Simulation summary

Within r²SCAN+rVV10, triclinic S$_{3}$Sb$_{3}$Se (space group P$\bar{1}$) is found to have a density of states at the Fermi level with spin-orbit coupling of 0.16 per eV per atom.

Within r²SCAN, Ba2CaPtO6 (space group Fm-3m) is found to have a density of states at the Fermi level with spin-orbit coupling of 0.29 per eV per atom.

Within r²SCAN, rhombohedral Ir$_{3}$Np$_{2}$Zn (space group R$\bar{3}$m) is found to have a density of states at the Fermi level with spin-orbit coupling of 0.87 per eV per atom.

orthorhombic Au$_{10}$BaLa (space group Pmmm) was studied in r²SCAN, where its density of states at the Fermi level with spin-orbit coupling equals 0.45 per eV per atom.